First-principles data

Ti2CrCuS6 in Cm / DFT-r2SCAN / unit cell volume (Z = 2): 372.6 Å³
manganese tetraboride in P21/c / r²SCAN0 / unit cell volume (20 atoms): 141.6 Å³
NbTlFr2O4 in I-4 / DFT-r2SCAN / unit cell volume: 402.1 Å³ / number of formula units Z: 2 / volume per atom: 25.13 Å³
La2MgIr3P4 in P-4m2 / DFT-r2SCAN / unit cell volume: 177.2 Å³ / number of atoms in the cell: 10
SnAu2MgSSe3 in Cm / ωB97X / unit cell volume: 432.1 Å³ / number of atoms in the cell: 16
aluminium arsenide in P4/nmm / rev-vdW-DF2 / unit cell volume: 91.50 Å³ / number of atoms in the cell: 4
PbFeO(BO3) in Pnma / DFT-PBE / unit cell volume: 365.4 Å³ / number of atoms in the cell: 28
In3NO3 in R-3m / DFT-r2SCAN / unit cell volume (hexagonal axes, Z = 6): 575.8 Å³ / volume per atom: 13.71 Å³
BaCrSO in P21/m / DFT-r2SCAN / unit cell volume: 159.1 Å³ / number of formula units Z: 2
Ti in P6/mmm / MEAM (force field) / unit cell volume (3 atoms): 53.24 Å³
NiHf2O6 in P21212 / r²SCAN+U / unit cell volume: 201.1 Å³ / number of atoms in the cell: 18
D023-Ga3Zr in I4/mmm / PET-MAD-S 1.6 (machine-learned potential) / unit cell volume (16 atoms): 273.4 Å³
RuW2Mo3 in P4/mmm / SevenNet-0 (machine-learned potential) / unit cell volume (Z = 1): 94.66 Å³
Ag2Pt4Mg2B in I4/mmm / DFT (LDA) / unit cell volume: 264.0 Å³ / number of formula units Z: 2
Ge2AsF in Pmn21 / DFT (LDA) / unit cell volume (8 atoms): 155.0 Å³
Ca2OSe in P4/nmm / DFT-r2SCAN / unit cell volume: 165.0 Å³ / number of formula units Z: 2 / volume per atom: 20.62 Å³